monoclinic Y2CoMnO6 (P21/c) was studied in r²SCAN+U and HSE06, where its electronic contribution to the dielectric constant equals 5.41, its phonon contribution to the static permittivity equals 12.1, its index of refraction equals 2.33, its birefringence magnitude equals 0.061, its normal-incidence reflectance below the band gap equals 0.159 and its electronic polarizability αe equals 15.6 Å³ per formula unit. Within r²SCAN+U and HSE06, rhombohedral AgCoF3 (R-3c) is found to have an electronic contribution to the dielectric constant of 2.73, a phonon contribution to the static permittivity of 7.42, an index of refraction of 1.65, a birefringence magnitude of 0.010, a normal-incidence reflectance below the band gap of 0.060 and an electronic polarizability αe of 5.48 Å³ per formula unit. Within HSE, MnFe2F8 (I-42m) is found to have an electronic contribution to the dielectric constant of 2.81, an index of refraction of 1.68, a birefringence magnitude of 0.050, a normal-incidence reflectance below the band gap of 0.064 and an electronic polarizability αe of 11.3 Å³ per formula unit. Within r²SCAN and r²SCAN+rVV10, monoclinic Ba2Cu2S3 (C2/m) is found to have an electronic contribution to the dielectric constant of 6.09, a phonon contribution to the static permittivity of 4.86, an index of refraction of 2.47, a birefringence magnitude of 0.380, a normal-incidence reflectance below the band gap of 0.179 and an electronic polarizability αe of 26.7 Å³ per formula unit. Within HSE, Nd3Sb5O12 (I-43m) is found to have an electronic contribution to the dielectric constant of 4.33, an index of refraction of 2.08, a birefringence magnitude of 0.000, a normal-incidence reflectance below the band gap of 0.123 and an electronic polarizability αe of 42.3 Å³ per formula unit. tetragonal SrCaCu2O4 (I4/mmm) was studied in HSE, where its electronic contribution to the dielectric constant equals 4.93, its index of refraction equals 2.22, its birefringence magnitude equals 0.443, its normal-incidence reflectance below the band gap equals 0.144 and its electronic polarizability αe equals 13.5 Å³ per formula unit. rhombohedral Sr2BiIn3O8 (R3m) was studied in r²SCAN, where its electronic contribution to the dielectric constant equals 4.14, its phonon contribution to the static permittivity equals 6.02, its index of refraction equals 2.03, its birefringence magnitude equals 0.047, its normal-incidence reflectance below the band gap equals 0.116 and its electronic polarizability αe equals 27.3 Å³ per formula unit. Within HSE, delafossite CuScO2 (R-3m) is found to have an electronic contribution to the dielectric constant of 4.65, an index of refraction of 2.16, a birefringence magnitude of 0.176, a normal-incidence reflectance below the band gap of 0.134 and an electronic polarizability αe of 6.66 Å³ per formula unit.